{"compound": "Ta5B2As", "space_group": "I4/mcm, No. 140", "method": "DFT-r2SCAN", "nearest neighbours (B–B) [Å]": 2.12, "nearest neighbours (Ta–B) [Å]": 2.41, "nearest neighbours (Ta–As) [Å]": 2.66}
{"compound": "Rb3MgPa3S8", "space_group": "R-3m, No. 166", "method": "r2SCAN+rVV10", "nearest neighbours (Mg–S) [Å]": 2.70, "nearest neighbours (Pa–S) [Å]": 2.75, "nearest neighbours (Rb–S) [Å]": 3.30}
{"compound": "BaRhAg2In4", "space_group": "R-3m", "method": "DFT-r2SCAN", "nearest neighbours (Ag–In) [Å]": 2.80, "nearest neighbours (Rh–In) [Å]": 2.83, "nearest neighbours (Ba–In) [Å]": 3.57}
{"compound": "MgCu8In3", "space_group": "R3m, No. 160", "method": "DFT-r2SCAN", "nearest neighbours (Cu–Cu) [Å]": 2.47, "nearest neighbours (Cu–In) [Å]": 2.86, "nearest neighbours (Mg–Cu) [Å]": 2.89}
{"compound": "HgZn2Cl6", "space_group": "C2/c, No. 15", "method": "r2SCAN+rVV10", "nearest neighbours (Zn–Cl) [Å]": 2.25, "nearest neighbours (Hg–Cl) [Å]": 2.51}
{"compound": "SrPbSiO4", "space_group": "P2_12_12_1, No. 19", "method": "DFT-r2SCAN", "nearest neighbours (Si–O) [Å]": 1.62, "nearest neighbours (Pb–O) [Å]": 2.27, "nearest neighbours (Sr–O) [Å]": 2.50}
{"compound": "Tl2BrF3", "space_group": "C2/m, No. 12", "method": "r2SCAN+rVV10", "nearest neighbours (Tl–F) [Å]": 2.15, "nearest neighbours (Tl–Br) [Å]": 2.54}
{"compound": "KBaCuH4", "space_group": "P2_1/m, No. 11", "method": "DFT-r2SCAN", "nearest neighbours (Cu–H) [Å]": 1.61, "nearest neighbours (Ba–H) [Å]": 2.69, "nearest neighbours (K–H) [Å]": 2.83}
{"compound": "Ag4Zn5Sn", "space_group": "Immm, No. 71", "method": "DFT-r2SCAN", "nearest neighbours (Zn–Zn) [Å]": 2.52, "nearest neighbours (Ag–Zn) [Å]": 2.71, "nearest neighbours (Ag–Sn) [Å]": 2.94}
{"compound": "Sr6Ir(CN2)2N3", "space_group": "P2_12_12, No. 18", "method": "DFT-r2SCAN", "nearest neighbours (C–N) [Å]": 1.23, "nearest neighbours (Ir–N) [Å]": 1.94, "nearest neighbours (Sr–N) [Å]": 2.54}
{"compound": "AlPo", "space_group": "P6_3/mmc, No. 194", "method": "r2SCAN+rVV10", "nearest neighbours (Al–Al) [Å]": 2.56, "nearest neighbours (Al–Po) [Å]": 2.77}
{"compound": "Cs3Pm2HoS6", "space_group": "C2/m, No. 12", "method": "r2SCAN+rVV10", "nearest neighbours (Ho–S) [Å]": 2.76, "nearest neighbours (Pm–S) [Å]": 2.84, "nearest neighbours (Cs–S) [Å]": 3.46}
{"compound": "Fe4Sb12Te", "space_group": "Im-3, No. 204", "method": "DFT-r2SCAN", "nearest neighbours (Fe–Sb) [Å]": 2.61, "nearest neighbours (Sb–Te) [Å]": 3.46}
{"compound": "La6Ru2Sn", "space_group": "C2/m", "method": "DFT-r2SCAN", "nearest neighbours (La–Ru) [Å]": 2.45, "nearest neighbours (La–Sn) [Å]": 3.47}
{"compound": "TaCoAu2", "space_group": "P4mm, No. 99", "method": "DFT-r2SCAN", "nearest neighbours (Ta–Co) [Å]": 2.63, "nearest neighbours (Co–Au) [Å]": 2.72, "nearest neighbours (Ta–Au) [Å]": 2.81}
{"compound": "Ag2Cu2F5", "space_group": "Imma, No. 74", "method": "r2SCAN+U", "nearest neighbours (Cu–F) [Å]": 1.91, "nearest neighbours (Ag–F) [Å]": 2.36}